According to PET-MAD-S 1.6 (machine-learned potential), C49 HfSi2 in Cmcm has a volume of the unit cell (Z = 4) of 193.3 Å³ and a volume per atom of 16.11 Å³.
At the r2SCAN level, NdCu₂Ga₂ in I4/mmm shows a cell volume (Z = 2) of 177.3 Å³.
At the PET-OMat-S (machine-learned potential) level, Fe₂CoPd in Cmmm shows a volume of the unit cell (16 atoms) of 203.6 Å³.
According to LDA, YPtGe₃ in I4mm has a unit cell volume of 186.6 Å³ and a number of atoms in the cell of 10.
At the r2SCAN level, Sr₂Rh₃ZnP₄ in C222 shows a unit-cell volume of 372.6 Å³, a number of atoms in the cell of 20 and a volume per atom of 18.63 Å³.
According to r2SCAN, Ti₈Al₄C₃O in P-3m1 has a cell volume of 217.9 Å³ and a number of atoms in the cell of 16.
According to PBE, TaNbSi in P3m1 has a conventional cell volume of 53.21 Å³ and a number of atoms in the cell of 3.
At the r2SCAN+D3(BJ) level, Al₃As₂Sb in P3m1 shows a cell volume (12 atoms) of 295.8 Å³.
At the HSE06 level, Ti3VMo4Pd4 in I4mm shows a unit-cell volume of 363.1 Å³, a number of formula units Z of 2 and a volume per atom of 15.13 Å³.
According to r2SCAN+rVV10, Ba₂ZnSb₂ in Ibam has a volume of the unit cell (Z = 4) of 710.0 Å³.
According to PBEsol, MoNi₃Al₂ in P4/mmm has a conventional cell volume of 72.15 Å³, a number of atoms in the cell of 6 and a volume per atom of 12.02 Å³.
According to r2SCAN+rVV10, W₂NbCrN₄ in P3m1 has a unit cell volume of 155.9 Å³, a number of formula units Z of 2 and a volume per atom of 9.747 Å³.
According to PBE+U, Dy₃EuZn₅Si₆ in Cmc2₁ has a cell volume V (Z = 4) of 1187 Å³.
At the HSE06 level, Fr2RbBiH2F4 in I4/mmm shows a unit cell volume of 489.9 Å³ and a number of formula units Z of 2.
According to rSCAN, Cd₃HgSTe₃ in Pm has a unit cell volume (8 atoms) of 261.8 Å³ and a volume per atom of 32.73 Å³.
At the vdW-DF-cx level, AgCuAl₂Se₄ in I-42m shows a cell volume V (16 atoms) of 372.1 Å³.
At the PBEsol level, Sr2GeO4 in I4/mmm shows a unit-cell volume (Z = 2) of 180.2 Å³.
According to PBE, GaSc₂BN₄ in Pm has a volume of the conventional unit cell of 85.37 Å³ and a number of formula units Z of 1.
According to PBEsol, Ta₂Mo in I4/mmm has a conventional cell volume (Z = 2) of 100.5 Å³ and a volume per atom of 16.75 Å³.
According to PET-MAD-S 1.6 (machine-learned potential), V₃PdCu₃In in P4mm has a unit cell volume of 110.3 Å³ and a number of atoms in the cell of 8.
At the r2SCAN level, ScSbO₃ in P-31c shows a cell volume (20 atoms) of 341.2 Å³ and a volume per atom of 17.06 Å³.
According to PBEsol, TiSbSe in Immm has a unit cell volume (Z = 4) of 244.1 Å³ and a volume per atom of 20.34 Å³.
At the PBEsol level, La₂I₃Br₃ in P-6 shows a unit cell volume (8 atoms) of 269.5 Å³.
According to r2SCAN+U, Rb₂FeF₄ in I4/mmm has a unit cell volume of 243.2 Å³ and a number of atoms in the cell of 14.
According to rev-vdW-DF2, SbNO₂Cl₆ in Cmmm has a volume of the conventional unit cell of 477.9 Å³ and a number of formula units Z of 2.
At the r2SCAN level, Sc3ZrIr4BiSb3 in P-43m shows a unit cell volume (12 atoms) of 256.3 Å³.
At the r2SCAN level, CsLu₂Br₇ in Cmmm shows a volume of the conventional unit cell of 698.2 Å³ and a number of formula units Z of 2.
At the r2SCAN level, NbAlMo in P3m1 shows a unit cell volume (Z = 1) of 49.14 Å³.
According to PET-OMat-S (machine-learned potential), HfPdNiCu in Pmmm has a unit cell volume of 58.36 Å³, a number of formula units Z of 1 and a volume per atom of 14.59 Å³.
At the r2SCAN+rVV10 level, BaPbSe₂ in I4₁/amd shows a conventional cell volume (Z = 4) of 521.3 Å³.
According to PET-OMAD-S (machine-learned potential), Cs₂PdCl₆ in Fm-3m has a conventional cell volume (36 atoms) of 1052 Å³.
At the RPBE level, InP in P6₃/mmc shows a unit cell volume (4 atoms) of 88.34 Å³.